compound & space group & theory & remark & result \\
\hline
potassium lithium manganese oxide KLiMn$_{2}$O$_{4}$ & P2$_{1}$/m & r2SCAN+U+rVV10 & - & magnetic moment 0.00 μB per formula unit \\
In$_{3}$AsTe$_{2}$Br$_{2}$ & P3m1 & r²SCAN & - & net moment per formula unit 0.00 μB \\
VSnS$_{3}$Se & P2$_{1}$/m & PBE+D3(BJ) & another spin order may be lower & net magnetic moment 0.82 μB per formula unit \\
lithium nickel vanadate & Imma & r²SCAN & - & total spin moment per formula unit 0.00 μB \\